Calculations on orthorhombic Al1 Cu1 (space group Cmcm) with r2SCAN yield an interband part of Im ε(ω) at a photon energy of 3 eV of 20 and an interband part of Im ε(ω) at a photon energy of 5 eV of 5.8.
With r²SCAN+rVV10, we obtain for C18H15Cl2NO3 (space group P-1) a [110] hole mass of 1.4 m0 and a hole effective mass along a direction 20° from [1−10] of 28 m0.